PBEsol gives WPtRu in P4/nmm a cell volume of 88.04 Å³ and a number of atoms in the cell of 6. r2SCAN+U gives BaNi₂F₆ in Pnma a cell volume of 501.1 Å³ and a number of atoms in the cell of 36. PBEsol predicts that Li₂Pd₃B in P4₃32 has a cell volume (Z = 4) of 304.8 Å³. LDA predicts that Fe₂CoNiB₂ in Fmm2 has a cell volume of 197.5 Å³ and a number of formula units Z of 4. r2SCAN+rVV10 predicts that LuAgSe₂ in R3m has a cell volume (hexagonal axes) of 301.4 Å³ and a number of formula units Z of 3. PET-OMat-S (machine-learned potential) gives Mg₂GdAg in I4/mmm a cell volume of 177.9 Å³ and a number of formula units Z of 2. r2SCAN gives Sc4TiN4 in I4/m a cell volume of 221.4 Å³ and a number of atoms in the cell of 18. r2SCAN predicts that Y₂MnSi₂ in C2/m has a cell volume (Z = 4) of 404.0 Å³. r2SCAN+rVV10 predicts that LaSnSe in P4/nmm has a cell volume (Z = 2) of 169.3 Å³. r2SCAN predicts that Hf₃Fe₂CuSn₃ in P6̄2m has a cell volume of 161.8 Å³ and a number of formula units Z of 1. LDA predicts that Hf₃CN₂ in P3̄m1 has a cell volume of 68.62 Å³ and a number of formula units Z of 1. PBEsol gives Ti₂NbN₃ in Pmmm a cell volume of 116.7 Å³, a number of atoms in the cell of 12 and a volume per atom of 9.727 Å³. PET-OMAD-S (machine-learned potential) predicts that Li₂F in P3̄m1 has a cell volume of 34.75 Å³ and a number of atoms in the cell of 3. r2SCAN gives MnP-type ZrTe in Pnma a cell volume of 198.3 Å³ and a number of atoms in the cell of 8. PET-OMAD-S (machine-learned potential) gives ordered InAs₀.₅Sb₀.₅ in P3m1 a cell volume of 125.5 Å³, a number of atoms in the cell of 4 and a volume per atom of 31.38 Å³. PET-OMat-S (machine-learned potential) gives Au3Sb in Pmmn (remark: doubtful: it relaxed to a cell whose proportions differ from the given one's by over 8%) a cell volume (8 atoms) of 162.0 Å³. r2SCAN gives In₃Ga₃AlAs₇ in R3m a cell volume (hexagonal axes, 42 atoms) of 1058 Å³. r2SCAN+rVV10 gives PbZrF₈ in P1̄ a cell volume (20 atoms) of 240.6 Å³. r2SCAN predicts that Ba₃Tb₈CdPd₄O₂₀ in I4 has a cell volume of 1002 Å³, a number of atoms in the cell of 72 and a volume per atom of 13.91 Å³. BLYP predicts that MgIrCuGa in F4̄3m has a cell volume (16 atoms) of 241.4 Å³. r2SCAN gives Tl₃Au₅S₄ in R3̄m a cell volume (hexagonal axes, 72 atoms) of 1950 Å³ and a volume per atom of 27.08 Å³. SOGGA predicts that Ni₃S in C2/m has a cell volume of 180.6 Å³, a number of formula units Z of 4 and a volume per atom of 11.29 Å³. rev-vdW-DF2 predicts that W₂O₃S₃ in Cmm2 has a cell volume (Z = 2) of 372.2 Å³. HSE06 predicts that In₃Sn₂GeSb₃ in R3 has a cell volume (hexagonal axes) of 764.2 Å³ and a number of formula units Z of 3.